ZrTiO4 (space group I-4m2) by MACE-MPA-0 (machine-learned potential) -> conventional cell volume 161.0 Å³, number of atoms in the cell 12, volume per atom 13.41 Å³
ellisite (Tl3AsS3) by r²SCAN -> volume of the unit cell (hexagonal axes) 580.3 Å³, number of atoms in the cell 21
SrO2 (space group I4/mmm) by vdW-DF-cx -> unit-cell volume 83.93 Å³, number of formula units Z 2
LiAl(CO3)2·10H2O (space group P-1) by r2SCAN+rVV10 -> volume of the unit cell 299.2 Å³, number of formula units Z 1